DFT results

Within PET-OMat-S (machine-learned potential), rock-salt YS (space group Fm-3m) is found to have a cell volume V of 168.8 Å³, a number of atoms in the cell of 8 and a volume per atom of 21.10 Å³.

rhombohedral LuCsS2 (space group R-3m) was studied in r2SCAN50, where its cell volume V (hexagonal axes) equals 332.9 Å³ and its number of formula units Z equals 3.

Within PET-MAD-S 1.6 (machine-learned potential), monoclinic InTlLaAsSe4 (space group P2/m) is found to have a cell volume V of 230.9 Å³, a number of formula units Z of 1 and a volume per atom of 28.86 Å³.

monoclinic PuNa2Cl6 (space group C2/m) was studied in r2SCAN, where its cell volume V (Z = 2) equals 512.2 Å³ and its volume per atom equals 28.46 Å³.

KZnVCl6 (space group C2/c) was studied in r2SCAN+U+rVV10, where its cell volume V (36 atoms) equals 925.6 Å³.

L21 FeCo2Si was studied in HSE06+D3, where its cell volume V (Z = 4) equals 170.9 Å³.

trigonal zinc sulphide (space group P3m1) was studied in revPBE, where its cell volume V (32 atoms) equals 678.7 Å³ and its volume per atom equals 21.21 Å³.

Ge3Si3C4 (space group Imm2) was studied in GFN1-xTB (tight binding), where its cell volume V (20 atoms) equals 277.4 Å³.

Within PBE, cubic barium selenite (space group P213) is found to have a cell volume V of 400.8 Å³ and a number of atoms in the cell of 20.

Within PBEsol, AuCu4In3 (space group Pmm2) is found to have a cell volume V of 141.9 Å³ and a number of atoms in the cell of 8.

monoclinic Cr2Y2C3 (space group C2/m) was studied in r2SCAN, where its cell volume V (Z = 2) equals 193.9 Å³.

Within SCAN, Cd3SbBr3 (space group Pm-3m) is found to have a cell volume V of 197.0 Å³ and a number of atoms in the cell of 7.

GeSiN2O (space group Cm) was studied in PBEsol, where its cell volume V (Z = 4) equals 256.5 Å³.

Cs2MgC2O6 (space group R-3m) was studied in r2SCAN (remark: doubtful: it relaxed to a cell whose proportions differ from the given one's by over 8%), where its cell volume V (hexagonal axes) equals 516.4 Å³ and its number of formula units Z equals 3.

Lu3InN2 (space group P63/mmc) was studied in r2SCAN, where its cell volume V equals 208.1 Å³, its number of atoms in the cell equals 12 and its volume per atom equals 17.34 Å³.

Within PET-OMAD-S (machine-learned potential), Si (space group Ia-3) is found to have a cell volume V of 287.4 Å³, a number of atoms in the cell of 16 and a volume per atom of 17.96 Å³.